Simulation summary

lead disulfide (I4/mcm) | r²SCAN | formation energy -0.40 eV per atom